compound & space group & theory & result \\
\hline
tetragonal Pd2TiHf3 & No. 99 & HSE03 & unit cell volume 111.7 Å³; number of formula units Z 1 \\
hexagonal Al2Cu4ZrSr & No. 187 & DFT (r2SCAN) & volume of the conventional unit cell (Z = 1) 142.9 Å³ \\
monoclinic Tl2MnH4P4O16 & No. 12 & r2SCAN+U & unit cell volume 717.7 Å³; number of atoms in the cell 54 \\
KNaNpO3 & P21/m & r2SCAN+U & volume of the unit cell 197.6 Å³; number of formula units Z 2 \\
hexagonal AlB3N4 & No. 187 & DFT-LDA & conventional cell volume (Z = 1) 79.73 Å³; volume per atom 9.966 Å³ \\
cubic ZrSb & No. 225 & DFT (PBEsol) & conventional cell volume (8 atoms) 193.1 Å³; volume per atom 24.13 Å³ \\
Ni9GaGe2 & P4/mmm & DFT (r2SCAN) & cell volume 132.7 Å³; number of atoms in the cell 12 \\
monoclinic In10P8SbAs & No. 6 & GFN1-xTB (tight binding) & volume of the conventional unit cell 547.7 Å³; number of atoms in the cell 20 \\
LiAu2F4 & Fd-3m & DFT-LDA & volume of the unit cell 753.9 Å³; number of atoms in the cell 56; volume per atom 13.46 Å³ \\
TaNbAsP3 & Cm & hybrid DFT (HSE06) & cell volume V 195.3 Å³; number of formula units Z 2; volume per atom 16.28 Å³ \\
monoclinic Zr2Fr5Br2F11 & No. 12 & DFT (r2SCAN) & unit cell volume (40 atoms) 1140 Å³ \\
rhombohedral Al3PtNb2 & No. 166 & MACE-MPA-0 (machine-learned potential) & volume of the conventional unit cell (hexagonal axes) 282.9 Å³; number of atoms in the cell 18 \\